Computed values

| formula | symmetry | method | result |
|---|---|---|---|
| S2 Se5 Te1 Zr4 | P3m1 | rev-vdW-DF2 | unit cell volume 299.7 Å³; number of formula units Z 1 |
| Au1 Ga1 In1 | R-3m | r²SCAN | cell volume (hexagonal axes, Z = 6) 384.1 Å³ |
| CdZn3SO3 | Pm | GGA-PBEsol | unit cell volume (8 atoms) 117.9 Å³; volume per atom 14.74 Å³ |
| B1 H1 O4 Zn2 | P21 | r²SCAN | unit-cell volume 188.0 Å³; number of formula units Z 2; volume per atom 11.75 Å³ |
| O3 Si1 Zn1 | Pm-3m | SCAN | unit cell volume 42.67 Å³; number of formula units Z 1; volume per atom 8.534 Å³ |
| BaSrMnWO6 | F-43m | r²SCAN | volume of the unit cell (Z = 4) 536.1 Å³; volume per atom 13.40 Å³ |
| NaLiMg(O2)2 | Imma | r2SCANh | cell volume 294.6 Å³; number of formula units Z 4; volume per atom 10.52 Å³ |
| Hf1 N4 Si2 | R3m | MACE-MPA-0 (machine-learned potential) | volume of the conventional unit cell (hexagonal axes) 440.1 Å³; number of atoms in the cell 42 |
| Cl4 Hf1 | I-42m | LDA | unit-cell volume 273.1 Å³; number of formula units Z 2 |
| La1 O3 Y1 | R3 | r²SCAN | conventional cell volume (hexagonal axes, 60 atoms) 955.3 Å³ |
| Hf2 Ta1 W3 | P63/mmc | r²SCAN | unit cell volume (Z = 2) 223.2 Å³ |
| Mo1 O5 V1 | Cm | r2SCAN+U+rVV10 | unit cell volume (Z = 2) 180.2 Å³ |
| In2AlGaS4 | Cm | r²SCAN | conventional cell volume 384.1 Å³; number of formula units Z 2 |
| Ir1 Pt1 Ru1 Ti1 | Pmmm | TPSS | volume of the conventional unit cell (4 atoms) 57.59 Å³ |
| Cs2NaInCl6 | Fm-3m | GGA-PBE | unit cell volume 1242 Å³; number of formula units Z 4 |
| Ag | Im-3m | r²SCAN | unit cell volume 34.89 Å³; number of atoms in the cell 2 |